| Compound | Symmetry | Theory | Compression modulus [GPa] |
|---|---|---|---|
| α-trilithium nitride | - | r2SCAN | 56 |
| BiFeO(AsO4) | P-1 | r2SCAN+U | 68 |
| monoclinic NaBaScSi2O7 | P2_1/m, #11 | r2SCAN | 96 |
| rhombohedral CaCu4P2 | R-3m, #166 | r2SCAN | 101 |
| monoclinic Sr4RhPd | C2/c, #15 | r2SCAN | 28 |
| BaIr4In2Ge4 | I-42m | r2SCAN | 141 |
| CuCoO2 delafossite | - | r2SCAN | 206 |
| orthorhombic Mg6SiGe3 | Imma, #74 | SevenNet-l3i5 (machine-learned potential) | 52 |
| monoclinic Mg6InGa | C2/m, #12 | r2SCAN | 45 |
| Sr2IrN2 | I4/mmm | r2SCAN | 77 |
| orthorhombic Sr2Ir5Ga4 | Fmmm, #69 | r2SCAN | 128 |
| NiRh3O8 | P2 | r2SCAN | 198 |